Computed values

compound	space group	case	functional	remark	calculated band gap [eV]
KAgRhF6	P312	-	r2SCAN meta-GGA	-	0.00
CrIr4	-	film, in (110) orientation,, about 8 Å thick ({210} on the underlying cubic axes)	DFT (PBEsol)	-	0.00
ordered In0.5Al0.5P0.5Sb0.5	P-4m2	on the lattice of GaAlPSb	TASK	-	1.05
Nb4SiTe4	Pbam	-	HSE06 hybrid DFT	-	0.00
Y2Ni2Ga	Immm	-	LDA+U+SOC	-	0.00
zinc-blende copper(I) fluoride	-	-	PBE0	-	1.23
CuHg2GaS4	I-42m	-	vdW-DF3-opt2	-	0.00
Pb2TmSbO6	C2/c	-	HSE06 hybrid DFT	4f levels left out	3.93
chromatite (calcium chromate)	-	-	HSE06 hybrid DFT	-	3.70
C7H4BrN	P2_1/c	-	HSE06 hybrid DFT	-	4.50
CsHoSnCl6	P312	-	HSE06 hybrid DFT	4f levels left out	4.82
CuC4N2H4Cl2	C2/m	two-dimensional structure, 2 layers	HISS	-	3.66